Formula & Symmetry & System & Theory & Strain normal to the (0001) plane [%] \\
\hline
PdNi2 & P-3m1, no. 164 & +1.5% isotropic strain within the (0001) plane & DFT-PBEsol & -1.093 \\
Re4S4Te3Se & R3m, no. 160 & -0.5% isotropic strain within the (0001) plane & DFT-r2SCAN & 0.293 \\
Pb6SSe4Te & P3m1, no. 156 & +1.2% isotropic strain within the (0001) plane & DFT-HSE06 & -1.213 \\
In3VO7 & R3m, no. 160 & -1% isotropic strain within the (0001) plane & DFT-HSE06 & 1.095 \\
InGaAlP3 & P3m1, no. 156 & +1% isotropic strain within the (0001) plane & DFT-r2SCAN & -0.485 \\
In3GaSe4 & R3m, no. 160 & +1% isotropic strain within the (0001) plane & HSE06+D3 & -0.630 \\
PuIr3B2 & P6/mmm, no. 191 & +0.8% isotropic strain within the (0001) plane & DFT-PBEsol & -0.630 \\
SrNiTeO6 & P312, no. 149 & +3.6% isotropic strain within the (0001) plane & DFT-r2SCAN & -3.272 \\